Simulation summary

According to B3LYP, B2Cl3I3 (P-6) (at 1.5 GPa) has a calculated direct gap E_g,dir of 3.983 eV.
At the r2SCAN level, rhombohedral Tl2HfW3O12 (R-3m, No. 166) shows an electron effective mass m* of 1.50 m_e.
According to HSE06, tetragonal BaPb2IF5 (P4/nmm, No. 129) has a calculated band-gap energy of 3.87 eV.
According to AM05, hexagonal CrSn2 (P6_222, No. 180) has a calculated band-gap energy of 0.00 eV.
At the r2SCAN level, tetragonal LiPd2In (I4/mmm, No. 139) shows a CIE 1976 lightness of 82, an a* value of 3, a CIELAB b* of 7 and a C* value in CIELAB color space of 8.
At the PBEsol + SOC level, BaCa2Ag2Sn2 (R-3m) shows a resistivity temperature coefficient α at room temperature of 0.35 % per K, a volume resistivity at 77 K of 12 μΩ·cm, a 8 nm wire resistivity at room temperature along the best of three axes of 140 μΩ·cm, a current-weighted carrier mean free path ℓ (300 K) of 14 nm, a Drude relaxation time at room temperature of 32 fs and a Wiedemann–Franz estimate of κ_e at room temperature of 12 W m-1 K-1.
According to r2SCAN, Rh2AuSi4 (R-3m) has an elastic shear modulus of 32.7 GPa, a Young's modulus of 91.8 GPa, a Poisson's ratio of 0.40, a ρ of 7.80 g/cm^3, a bulk modulus (K) of 158 GPa and a universal anisotropy index A^U of 3.3.
According to r2SCAN+rVV10, single-layer ZrS2 in contact with ZrN(100) has an unrelaxed work of separation W_sep of 1.957 J/m^2, an equilibrium interlayer distance d_eq of 2.648 Å, a WF of the contact of 2.166 eV and a vacuum level with the sheet relative to that without it of 3.034 eV.
According to PBEsol, Ti4CuAg (P4/mmm) (remark: without LO-TO splitting) has a highest phonon wavenumber at q = 0 (without LO–TO splitting) of 297 cm^-1.
According to r2SCAN, tetragonal Ti2O2F (I4/mmm, No. 139) (non-spin-polarized) has a calculated band-gap energy of 0.00 eV.
According to r2SCAN+rVV10, WSeS (P-3m1) has a root mean square atomic displacement (W, ∥ c, 298 K) of 0.074 Å, a r.m.s. amplitude of thermal vibration of W transverse to the c-axis at T = 298 K of 0.057 Å, a root mean square atomic displacement (Se, ∥ c, 298 K) of 0.079 Å, a r.m.s. amplitude of thermal vibration of Se transverse to the c-axis at T = 298 K of 0.068 Å, a root mean square atomic displacement (S, ∥ c, 298 K) of 0.079 Å and a r.m.s. amplitude of thermal vibration of S transverse to the c-axis at T = 298 K of 0.070 Å.
According to r2SCAN, Sc3BO6 (Cmc21) has a B_0 of 175 GPa.
At the PBEsol+D3(BJ) level, tetragonal MgLaZnIn2 (I-4m2, No. 119) shows a volume of 22.9 A^3/atom.
At the r2SCAN level, orthorhombic Y3AgAu2Zn2In (Amm2, No. 38) shows a Bader partial charge averaged over Y sites of 1.73 e, a Bader partial charge averaged over Ag sites of -0.90 e, a Bader partial charge averaged over Au sites of -1.78 e, a Bader partial charge averaged over Zn sites of -0.23 e and a Bader partial charge averaged over In sites of -0.28 e.
At the SOGGA level, orthorhombic Ag2InBi3 (Amm2, No. 38) (remark: doubtful: it includes the strain energy of another functional's geometry) shows an E_f of 0.09 eV per atom.
According to r2SCAN, rhombohedral Zn3GaB6PO12 (R3m, No. 160) has a largest component of the Pockels tensor of 0.96 pm/V, a (n³r)_max of 6.37 pm/V and a largest electro-optic n³r normalised to the permittivity along the field of 0.86 pm/V.
At the r2SCAN+rVV10 level, a film of tetragonal MnGa(001) on tetragonal CuBSe2(101) shows a minimum atom–atom distance between film and substrate of 2.49 Å.
At the HSE06 level, orthorhombic BaCaHgAs2 (Cmc2_1, No. 36) shows a calculated direct gap E_g,dir of 0.808 eV.
At the r2SCAN+U level, hexagonal Fe2(HPO3)3 (P6_3/m, No. 176) shows a stiffness coefficient c11 of 32.7 GPa, a stiffness coefficient c12 of 13.3 GPa, a stiffness coefficient c13 of 12.3 GPa, a stiffness coefficient c33 of 135 GPa and a stiffness coefficient c44 of 23.8 GPa.
At the r2SCAN + SOC level, electrons in Cs2NaTlF6 (Fm-3m) shows a thermoelectric power (TEP) at 600 K with doping of 1e+18 per cubic centimetre of -554 μV K⁻¹, a thermoelectric power (TEP) at 600 K with doping of 1e+19 per cubic centimetre of -358 μV K⁻¹, a thermoelectric power (TEP) at 600 K with doping of 1e+20 per cubic centimetre of -173 μV K⁻¹ and a thermoelectric power (TEP) at 600 K with doping of 1e+21 per cubic centimetre of -49 μV K⁻¹.
At the r2SCAN+rVV10 with HSE06 band edges level, Ag(001) on Sc2Si2O7(110) (thortveitite structure) shows a Schottky barrier to the conduction band of 1.73 eV.
At the r2SCAN level, rhombohedral Li4SrP2 (R-3m, No. 166) (T/K = 600) shows a cutoff frequency for 50% of the phonon heat transport in 100 nm grains of 81 cm^-1 and a cutoff frequency for 90% of the phonon heat transport in 100 nm grains of 241 cm^-1.
At the r2SCAN+rVV10 level, orthorhombic Fr2PtP2 (Cmcm, No. 63) shows a c-axis hole mass m_h,c of 0.32 m_e, a m_h* along a of 12 m_e and a m_h* (∥ b) of 37 m_e.
At the r2SCAN+rVV10 level, monoclinic NaNbSiO5 (P2_1/c, No. 14) shows a B_0 of 94 GPa.
According to r2SCAN+rVV10 with HSE06 band edges, a tin vacancy defect in hexagonal La3CuSnSe7 (P6_3, No. 173) (at the chemical potential limit most favorable to the defect) (remark: further charges may be stable) has a defect formation enthalpy with the Fermi energy at midgap of 2.41 eV.
At the r2SCAN+rVV10 level, P6322 BaAl2O4(0001) on R-3 NiTiO3(0001) shows a W_sep of 3.25 J/m^2, a minimum atom–atom distance between film and substrate of 2.05 Å and a potential step due to the interface dipole of 0.13 eV.
According to r2SCAN+rVV10, Te2S (P21) has a volume of 32.0 A^3/atom.
At the r2SCAN+rVV10 with HSE06 band edges level, interstitial selenium in cubic Y2ZnSe4 (Fd-3m, No. 227) shows a number of unpaired spins in charge state +2 of 0.00, a number of unpaired spins in charge state +1 of 1 and a number of unpaired spins in charge state 0 of 0.00.
According to r2SCAN+rVV10 with HSE06 band edges, Bi on S's site in La4Bi2S9 (Pnma) (site 4c at 0.44 0.25 0.21) (remark: further charges may be stable) has a zero-phonon line (ZPL) for hole capture at q = -1 of 1.07 eV, a Franck–Condon relaxation energy on hole trapping by the -1 charge state of 0.38 eV, an avg. phonon energy (h⁺ capture at q = -1) of 24 meV, a lower limit of the Huang-Rhys parameter for hole capture at q = -1 of 16.1, a classical barrier for nonradiative hole capture in charge state -1 of 0.30 eV and an emission peak energy for radiative hole capture in charge state -1 of 0.68 eV.
At the r2SCAN+U level, monoclinic Zn2CoTeO6 (C2/c, No. 15) shows an occupation n_5p per Te atom of 1.2, a band center ε_5p − E_VBM of occupied Te states of -6.37 eV, an occupation n_2p per O atom of 5.2 and a band center ε_2p − E_VBM of occupied O states of -3.52 eV.
According to r2SCAN+rVV10, monoclinic K2SrThTe4 (P2/m, No. 10) has a convex hull distance ΔE_hull of 9 meV per atom, an atomisation energy per atom of 4.12 eV per atom, a ρ of 4.93 g/cm^3 and a formation energy with SOC of -1.600 eV per atom.
At the HSE06 level, orthorhombic C3H10CdCl3N (Pnma, No. 62) shows a calculated smallest direct band-gap energy E_g,dir of 5.77 eV and a calculated band gap including spin-orbit coupling of 5.76 eV.